Computed values

When LaMgAuGe2 (#119) is calculated with r2SCAN, the cell volume per atom is 21.2 Å3/atom.

When Zr3Ti2In3 (#193) is calculated with r2SCAN, the mean Bader atomic volume of zirconium is 19.5 Å^3, the mean Bader atomic volume of titanium is 13.6 Å^3 and the mean Bader atomic volume of indium is 28.4 Å^3.

We ran r2SCAN+rVV10 on K2CdSnCl6 (R3) and found that its shortest Cd–Cl distance is 2.60 Å, its shortest Sn–Cl distance is 2.78 Å and its shortest K–Cl distance is 3.09 Å.

We ran r2SCAN on La8IrIn2 (#12) and found that its CIE 1976 lightness is 82, its a* (CIELAB colour) is 0.00, its CIELAB b* is 0.00 and its chroma C* is 0.00.

We ran r2SCAN on Hf3PdPt2Zn2Al (#38) and found that its density of states at the Fermi level is 0.45 per eV per atom.

We ran rVV10 on CrGa2S4 (#164) and found that its total magnetic moment per atom is 0.48 Bohr magnetons per atom.

When a N atom occupying a Te lattice site in Ag2Ga2TeSe3 (#5) (growth conditions most conducive to defect formation) is calculated with r2SCAN+rVV10 with HSE06 band edges, the E_f(q = 0, EF = E_VBM) is 3.12 eV and the E_f(q = -1, EF = E_VBM) is 3.16 eV.

When YCuAl4Ge2 (R-3m) is calculated with r2SCAN, the C11 is 182 GPa, the C12 is 52.6 GPa, the C13 is 42.8 GPa, the C33 is 171 GPa, the C44 is 62.5 GPa and the C14 is 12.5 GPa.